Compound & Space group & Case & Method & Remark & Result \\
\hline
Janus SnSeS & P3m1 & electrons & HSE06+SOC & - & maximum PF/τ at room temperature 19 ×10¹⁰ W/(m K² s); maximum PF/τ at 600 K 46 ×10¹⁰ W/(m K² s); maximum PF/τ at 900 K 75 ×10¹⁰ W/(m K² s) \\
Li2In2GeSe6 & Cc & - & r2SCAN+rVV10 & - & conduction-band effective mass 5° off the bc-plane normal 0.33 m₀; effective electron mass m*e (⊥ to that direction) 0.36 m₀ \\
orthorhombic manganese zirconium oxide MnZrO₃ & Ibca & - & r2SCAN+U & - & calculated energy gap 2.75 eV \\
tetragonal silver indium gallium sulfide Ag₂InGaS₄ & I-42m & - & Boltzmann equation in the hybrid HSE06 & - & wave-like tunneling fraction of κL at room temperature from the Boltzmann transport equation with HSE06 5.82 %; highest-to-lowest directional ratio of lattice thermal conductivity κl at room temperature obtained by solving the BTE with HSE06 1.25; HSE06 Boltzmann-transport lattice thermal conductivity κl along the poorest-conducting direction at room temperature 1.68 W/m-K; mean ratio of phonon linewidth to phonon frequency at room temperature from the Boltzmann equation with HSE06 force constants 3.23 %; directionally averaged HSE06 κL at room temperature 2 W/m-K \\
hexagonal strontium manganese germanide SrMn₃Ge₂ & P6₃/mmc & - & DFT (r2SCAN) & - & avg. Bader charge (Sr) 1.38 e; avg. Bader charge (Mn) 0.39 e; avg. Bader charge (Ge) -1.28 e \\
triclinic Ni₂Mn₃Ti(PO₄)₆ & P1 & - & r2SCAN+U & - & stiffness coefficient c11 235 GPa; stiffness coefficient c12 107 GPa; stiffness coefficient c13 96.8 GPa; stiffness coefficient c22 249 GPa; stiffness coefficient c23 98.6 GPa; stiffness coefficient c33 205 GPa \\
monoclinic Mo₂Re₂S₇Se & Pm & neutral point defect V_Mo (next to 5 S and 1 Se), cell size N_atoms = 24 & r2SCAN+D3(BJ) & - & average outward displacement of the defect's nearest neighbors -0.041 angstrom; maximum displacement of a host atom from its unrelaxed position 0.460 angstrom \\
monoclinic Zn₃(AsO₄)₂ & P2₁/c & - & DFT (r2SCAN) & - & density-of-states mass of conduction electrons 0.36 m₀; electron effective density of states (Nc) at room temperature 5.4e+18 cm^-3; energy separation to the next conduction band 2.28 eV; hole effective mass mh* 2.4 m₀; valence band DOS mass 2.8 m₀; Nv at room temperature 1.2e+20 cm^-3 \\
tetragonal intermetallic ScCo₅Al₄ & P4/mmm & - & DFT (r2SCAN) & - & ωp 3.15 eV; RMS Fermi velocity 4.12 ×10⁵ m/s; ρλ 22.3 ×10⁻¹⁶ Ω m²; lowest Drude plasma frequency 2.80 eV; max. plasma freq. 3.32 eV; resistivity scaling figure of merit ρλ for the best axis 20.8 ×10⁻¹⁶ Ω m² \\
Ba4Bi2N & I4/mmm & - & r2SCAN+rVV10 & - & calculated SOC-corrected band gap 0.00 eV \\
CsCoRuCl6 & C2 & - & r2SCAN+U+rVV10 & - & density-of-states mass of conduction electrons 11 m₀; electron effective density of states (Nc) at room temperature 9.2e+20 cm^-3; gap to the next-higher conduction band in the same spin channel 1.28 eV; hole effective mass mh* 12 m₀; valence band DOS mass 8.7 m₀; Nv at room temperature 6.5e+20 cm^-3 \\
Ti₂CSi MAX phase & - & - & PBEsol+SOC & doubtful & electronic DOS in a window of about ±0.2 eV centered on the Fermi energy 0.381 states/eV per atom \\